formula, space group, functional, result
CsRbK2Au2Bi2, Pm, DFT (r2SCAN), unit-cell volume 313.8 Å³; number of formula units Z 1
EuSiF6, R-3m, DFT (r2SCAN), "unit-cell volume (hexagonal axes, Z = 3) 281.3 Å³"
Cs2PdSn6, P-62m, DFT-LDA, unit-cell volume 306.4 Å³; number of atoms in the cell 9
Sc2GaN3, I4/mmm, DFT (PBEsol), unit-cell volume (12 atoms) 128.6 Å³
CsPH, P1, r2SCAN+rVV10, unit-cell volume 187.7 Å³; number of formula units Z 2
ScAsS, Pnma, DFT (r2SCAN), unit-cell volume (12 atoms) 236.6 Å³
Ta2CrIr, P4/mmm, HISS, unit-cell volume (4 atoms) 60.39 Å³
Hf3ZrN3, R3m, r2SCAN+D3(BJ)-ATM, "unit-cell volume (hexagonal axes, 21 atoms) 279.6 Å³"